First-principles data

compound, symmetry, method, cell volume [Å³], number of atoms in the cell
Ba3Fe2O5S, #123, GGA-PBEsol, 176.7, 11
MoTeSe, C2/m, r2SCAN+D3(BJ), 555.1, 24